DFT results

## GaCu3 (#225)
AM05 results
E_form: -0.11 eV/atom

## SnPtSm (#62)
DFT-r2SCAN results
shear modulus G: 46.3 GPa
modulus of elasticity in tension: 122 GPa
Poisson's ratio σ: 0.32
mass per unit volume: 11.4 g/cm^3
bulk modulus B: 112 GPa
elastic anisotropy index Aᵁ: 0.30

## Ni5Si (#38)
r2SCAN+SOC results
MAE/V: 0.36 MJ/m³
E_MCA: 0.047 meV per magnetic atom
μ₀H_a: 2.4 T
hardness parameter κ: 1.80
upper bound on (BH)_max: 27 kJ/m³
net spin magnetization: 0.37 T

## Ba7MnB6O18 (#148)
r2SCAN+U results
energy above the ground-state hull: 3 meV per atom
mass per unit volume: 4.88 g/cm^3

## K3Cm(AsO4)2 (#11)
DFT-r2SCAN results
density-of-states mass of conduction electrons: 0.48 mₑ
conduction band effective density of states N_c at room temperature: 8.4e+18 cm⁻³
energy difference from the first conduction band to the next with the same spin: 0.30 eV
valence-band hole effective mass: 9.5 mₑ
m*_DOS,h: 13 mₑ
valence band effective density of states N_v at room temperature: 1.2e+21 cm⁻³

## Zr2KSe6 (#71)
r2SCAN+rVV10 results
imaginary part of the interband dielectric function at 0.5 eV: 0.00
imaginary part of the interband dielectric function at 0.75 eV: 0.18
imaginary part of the interband dielectric function at 1 eV: 0.33
imaginary part of the interband dielectric function at 1.25 eV: 0.83
imaginary part of the interband dielectric function at 1.5 eV: 2.0
imaginary part of the interband dielectric function at 2 eV: 3.8

## Cd3HgS4 (P-43m)
DFT-r2SCAN results
remark: without LO-TO splitting
ω_max(Γ): 285 1/cm

## AlMn4CuSe8 (#216), temp. 300 K
DFT-r2SCAN results
third-order force as a percentage of the second-order force for classical thermal displacements: 23
% of heat-carrying phonon scattering from 4ph processes: 8
percentage of lattice thermal conductivity from wave-like tunnelling: 4

## defect chalcopyrite In2HgTe4
r2SCAN and r2SCAN+rVV10 results
largest component of the Pockels tensor: 8.78 pm/V
(n³r)_max: 265 pm/V
highest n³r normalized by the relative permittivity in the field direction: 19.1 pm/V

## sodium dichromate (#2)
DFT-r2SCAN results
remark: without LO-TO splitting
ω_max(Γ): 1024 1/cm

## MgPd7Cu4 (P-1)
DFT-r2SCAN results
plasma energy: 4.15 eV
rms Fermi velocity ⟨v_F²⟩^(1/2): 4.96 ×10⁵ m/s
resistivity–mean free path product (ρλ): 16.2 ×10⁻¹⁶ Ω m²
lowest Drude plasma frequency: 3.54 eV
highest plasma frequency ω_p in any direction: 4.79 eV
resistivity × MFP along the best axis: 13.2 ×10⁻¹⁶ Ω m²

## GdZnAlGe2 (P3m1)
DFT-PBEsol results
remark: the magnetic order is undecided
largest atomic magnetic moment: 6.91 μB
net magnetization: 0.80 T
absolute spin polarisation at the Fermi level: 44 %
min(E_non-FM) − E_FM: 4 meV per magnetic atom

## KBe2GaF8 (C2/m)
DFT-r2SCAN results
energy above the ground-state hull: 17 meV per atom
cohesive energy E_c: 4.77 eV/atom
mass per unit volume: 2.92 g/cm^3

## IrRuSr2O6 (#148)
DFT-r2SCAN results
mean Bader atomic volume of strontium: 15.2 Å^3
mean Bader atomic volume of ruthenium: 10.2 Å^3
mean Bader atomic volume of iridium: 12.3 Å^3
mean Bader atomic volume of oxygen: 11.5 Å^3

## ZnPd2Y3 (#123)
DFT-r2SCAN results
phonon resistivity ρ_ph perpendicular to c at room temperature: 19.05 μΩ-cm
phonon-induced electrical resistivity in the c direction at room temperature: 44.64 μΩ-cm
λ_ep: 0.406
300 K electron mean free path: 5.806 nm

## ZrAuGa (P63/mmc)
PET-OMat-S (machine-learned potential) results
E_form: -0.59 eV/atom

## C16H8Cl2N2O2S2 (#2)
r2SCAN+rVV10 results
dE_g/dP: -136 meV/GPa
calculated slope of E_g versus the natural logarithm of volume: 1.96 eV
calculated logarithmic volume derivative of the minimum direct bandgap: 1.96 eV
bulk modulus B: 14.4 GPa

## Mg2Zr3O8 (C2/m)
DFT-r2SCAN results
calculated electronic band gap: 4.34 eV

## VCrSc2O6 (#146)
r2SCAN+U results
energy offset ΔE to the next same-spin valence band: 0.00 eV

## (21-30)-oriented Co3W2Si surface (#194)
DFT-r2SCAN results
E_vac − E_F: 4.45 eV

## Ga2MgSe2S2 (#166)
r2SCAN+rVV10 results
Ga quadrupolar coupling constant C_Q (absolute value): 31.2 MHz
highest nuclear quadrupole resonance frequency of gallium: 15.6 MHz
EFG tensor eigenvalue V_zz for Se: -14.6 ×10²¹ V/m²
asymmetry parameter η of the Se EFG tensor: 0.00
EFG tensor eigenvalue V_zz for S: 12.3 ×10²¹ V/m²
asymmetry parameter η of the S EFG tensor: 0.00

## La6SbSe2S3 (#12)
r2SCAN+rVV10 results
position of the reflectivity dip: 600 nm
reflectivity at the dip wavelength: 16 %

## calcium thiocyanate (#15), interstitial hydrogen atom
r2SCAN with HSE06 band edges results
spectral width of the emission at room temperature (e⁻ capture, initial q = 0): 0.63 eV

## Mo3TlSe3 (#176)
DFT-r2SCAN results
DOS at the Fermi level (SOC included): 0.017 per eV per atom

## Al3Co2Cu (#123)
DFT-r2SCAN results
mean atomic volume: 11.8 Å³ per atom

## half-Heusler ScPdSb (F-43m), O on Sb's site, in the growth that favours it most
r2SCAN with HSE06 band edges results
formation energy E_f of the defect with charge 0 for a Fermi level at the top of the valence band: 4.74 eV
formation energy E_f of the defect with charge -1 for a Fermi level at the top of the valence band: 4.76 eV
formation energy E_f of the defect with charge -2 for a Fermi level at the top of the valence band: 5.23 eV
formation energy E_f of the defect with charge -3 for a Fermi level at the top of the valence band: 5.89 eV

## a-Hf26.3Ti4Zr3O66.7
r2SCAN+rVV10 results
remark: a learned potential made the glass; this method failed its lab check; its conductivities tend to be low
Allen–Feldman thermal conductivity κ_AF at room temperature: 0.911 W/m·K
α(300 K): 0.349 mm²/s

## Al2Cu5Si (#139)
DFT (LDA) results
remark: doubtful: it includes the strain energy of another functional's geometry
E_form: -0.11 eV/atom

## RhV2Zr2 (#139)
DFT-r2SCAN results
magnetic moment: 0.00 μ_B/atom

## LaNiZr2N4 (Cmcm)
DFT-r2SCAN results
magnetic moment: 0.12 μ_B/atom

## GaCa3Na3P4 (#186), temp. 300 K
DFT-r2SCAN results
phonon frequency below which 50% of the heat is carried: 45 1/cm
phonon frequency below which 90% of the heat is carried: 156 1/cm

## largely disordered Ba3Ca in contact with a-HfO2, with 4.5 interfacial O atoms per nm²
r2SCAN with HSE06 band edges results
remark: a learned potential made the glass; doubtful
E_F − E_v at the interface: 4.726 eV